First-principles data

crystal; symmetry; theory; resistivity at 300 K [μΩ cm]
Ti3N; R-3c, rhombohedral; PBEsol; 69
Sc2ZrSe4; Cmmm, orthorhombic; PBEsol; 47